Calculated properties

Formula	Space group	System	Method	Remark	Result
Bi4As2S3	No. 164	-	MS2	doubtful: it includes the strain energy of another functional's geometry	ΔEf -0.17 eV/atom
Au4In3Sb3	No. 156	-2% biaxial strain in the (0001) plane	SevenNet-l3i5 (machine-learned potential)	-	volume 24.7 Å3/atom
LaMgNiIn3	No. 51	-	r2SCAN	-	magnitude of the Mg quadrupole coupling constant 10.0 MHz; highest ν_NQR(Mg) 3.01 MHz; EFG tensor eigenvalue Vzz for Ni -0.97 ×10²¹ V/m²; quadrupole asymmetry parameter for nickel 0.01; magnitude of the Ni quadrupole coupling constant 3.79 MHz; highest ν_NQR(Ni) 1.90 MHz
Mg2SnF6	No. 162	free holes	HSE06 + SOC	-	Seebeck coefficient at 900 K and a carrier concentration of 1e+18 cm⁻³ 761 μV K⁻¹; Seebeck coefficient at 900 K and a carrier concentration of 1e+19 cm⁻³ 563 μV K⁻¹; Seebeck coefficient at 900 K and a carrier concentration of 1e+20 cm⁻³ 366 μV K⁻¹; Seebeck coefficient at 900 K and a carrier concentration of 1e+21 cm⁻³ 182 μV K⁻¹
LaRuAs2	No. 139	-	r2SCAN	-	interband ε2 at 0.5 eV 29; interband ε2 at 0.75 eV 33; interband ε2 at 1 eV 28; interband ε2 at 1.25 eV 23; interband ε2 at 1.5 eV 25; interband ε2 at 2 eV 17
SnI2	No. 12	free holes	r2SCAN + SOC	-	Seebeck coefficient at 600 K and a carrier concentration of 1e+18 cm⁻³ 629 μV K⁻¹; Seebeck coefficient at 600 K and a carrier concentration of 1e+19 cm⁻³ 432 μV K⁻¹; Seebeck coefficient at 600 K and a carrier concentration of 1e+20 cm⁻³ 243 μV K⁻¹; Seebeck coefficient at 600 K and a carrier concentration of 1e+21 cm⁻³ 85 μV K⁻¹
Sr3Rh2Sb4	No. 12	-	r2SCAN+rVV10	-	density of states at the Fermi level with spin-orbit coupling 0.43 per eV per atom
Rb2SnH6	No. 164	on the lattice of K2SnH6	r2SCAN	without LO-TO splitting	highest optical phonon frequency at Γ 1653 cm⁻¹
C3H7N9O	No. 14	-	r2SCAN + SOC	-	magnitude of the valence-band spin splitting 0.00 meV; spin-splitting parameter α of the valence band 0.00 eV Å; conduction-electron spin splitting 0.00 meV; spin-splitting coefficient αCB 0.00 eV Å
FeInHf2O6	No. 29	-	r2SCAN+U	-	largest local moment 3.28 Bohr magnetons; magnetic polarization J 0.00 T; energy of the lowest non-ferromagnetic order relative to the ferromagnetic state -72 meV per magnetic atom
P2TeO6F2	No. 147	free holes	r2SCAN + SOC	-	Seebeck coefficient at 900 K and a carrier concentration of 1e+18 cm⁻³ 780 μV K⁻¹; Seebeck coefficient at 900 K and a carrier concentration of 1e+19 cm⁻³ 581 μV K⁻¹; Seebeck coefficient at 900 K and a carrier concentration of 1e+20 cm⁻³ 383 μV K⁻¹; Seebeck coefficient at 900 K and a carrier concentration of 1e+21 cm⁻³ 188 μV K⁻¹
SrCa2Se3	No. 164	Se vacancy (VSe), site 1b at 0 0 0.5, in the growth that favours it most	r2SCAN+rVV10 with HSE06 band edges	further charges may be stable	formation energy with the Fermi level at midgap -0.41 eV
CsTmMnCl6	No. 149	-	HSE06	4f moments left out	largest sphere-integrated Mn moment magnitude 4.51 Bohr magnetons
Bi3As	No. 25	-	r2SCAN+rVV10	-	plasma frequency ωp 1.94 eV; RMS Fermi velocity 7.74 ×10⁵ m/s; λ × ρ0 117 ×10⁻¹⁶ Ω m²; minimum plasma energy ħω_p 0.96 eV; maximum plasma frequency 3.02 eV; ρλ product along the best axis 55.8 ×10⁻¹⁶ Ω m²
MgZn2N2	No. 164	at 300 K	r2SCAN	-	ω at 50% κph accumulation 81 cm⁻¹; ω at 90% κph accumulation 271 cm⁻¹
rutile NbO2	No. 136	-	r2SCAN	-	interband ε2 at 3 eV 0.12; interband ε2 at 5 eV 5.7
Ti4PtZn	-	(101)-oriented film, about 9 Å thick	HSE03	-	calculated energy band gap 0.00 eV
La5Mo4O16	No. 1	-	r2SCAN+U and PBEsol+U	-	maximum TSM electromechanical coupling k² 0.6 %; max. e31,f (clamped film) 0.46 C/m²; maximum energy harvesting figure of merit 0.78 GPa
HfZrPtSe6	No. 156	P-for-Se substitution (PSe) (site 6 of 6), 1 in 24	vdW-DF3-opt1	doubtful: it includes the strain energy of another functional's geometry	ΔE_sub 0.69 eV
BaCu2Ga3	No. 191	-	r2SCAN	-	DOS at EF 0.32 per eV per atom
wolframite-type InVO4	No. 13	Ni-for-vanadium substitution (Ni_{V}), 1 in 4	r2SCAN+rVV10	-	total spin magnetic moment of the cell 1 Bohr magnetons; largest single-site spin moment (m_max) 0.339 Bohr magnetons
CrF3	No. 167	-	r2SCAN+U	-	volume 11.6 Å3/atom
C13H8Cl2N6O2	No. 2	-	r2SCAN+rVV10	-	E_hull 430 meV per atom; cohesion energy 5.02 eV/atom; theoretical density 1.72 g/cc
ZnNbO3F(20-1) surface	No. 12	top layer F, then Zn and 2 O, from the bulk band edges	HSE06	-	surface electron affinity 2.95 eV
ordered Hf0.5Zr0.5O2(100) surface	No. 125	top layer 2 O, then HfZr, from the bulk band edges	HSE06	-	VBM depth below vacuum 8.99 eV
BaNiIr2	No. 160	-	r2SCAN	-	plasma frequency ωp 3.34 eV; RMS Fermi velocity 3.77 ×10⁵ m/s; λ × ρ0 21.1 ×10⁻¹⁶ Ω m²; minimum plasma energy ħω_p 0.71 eV; maximum plasma frequency 4.06 eV; ρλ product along the best axis 14.2 ×10⁻¹⁶ Ω m²
BaSi(PO4)2	C2/m	at 600 K	r2SCAN	-	a-axis lattice thermal conductivity 2.8 W m⁻¹ K⁻¹; lattice thermal conductivity along the b axis 4.3 W m⁻¹ K⁻¹; LTC along the c-axis 1.6 W m⁻¹ K⁻¹
Nd3Si2S8I	C2/c	-	r2SCAN	-	mean phonon frequency ⟨ω⟩ for Nd atoms 99 cm⁻¹; mean phonon frequency ⟨ω⟩ for Si atoms 404 cm⁻¹; mean phonon frequency ⟨ω⟩ for S atoms 250 cm⁻¹; mean phonon frequency ⟨ω⟩ for I atoms 72 cm⁻¹
C3H2N2O3	P21/c	-	r2SCAN+rVV10	-	valence-band hole effective mass at an angle of 5° to the reciprocal axis c* 1.1 m_0; m* of holes at 5° from the a-axis 4.2 m_0; hole effective mass along b 37 m_0
MnPd7Be8	No. 221	-	r2SCAN	-	volume 11.1 Å3/atom
arsenopyrite-type RuSbTe	P21/c	-	r2SCAN + SOC	The undoped crystal's own electrons and holes change the coefficient by 10 μV/K or more up to 10¹⁸ per cm³ at 600 K and up to 10¹⁹ at 900 K, and the second set's often at heavier doping and lower temperature too. Those values hang on the gap, and on giving electrons and holes the same relaxation time. r2SCAN usually makes a gap too narrow. HSE06 gives these bands a gap of 1.05 eV	intrinsic Seebeck coefficient along the direction of highest electrical conductivity at 600 K 178 μV K⁻¹; intrinsic Seebeck coefficient along the direction of highest electrical conductivity at 900 K 55 μV K⁻¹; thermoelectric power of the undoped crystal along its second-best conducting axis at 600 K 290 μV K⁻¹; thermoelectric power of the undoped crystal along its second-best conducting axis at 900 K 188 μV K⁻¹; Seebeck coefficient S of the undoped material at 600 K along the principal axis of lowest conductivity 46 μV K⁻¹; Seebeck coefficient S of the undoped material at 900 K along the principal axis of lowest conductivity 19 μV K⁻¹
CdPdH2F8	No. 12	-	r2SCAN+rVV10	-	E_hull 48 meV per atom; cohesion energy 3.23 eV/atom; theoretical density 4.25 g/cc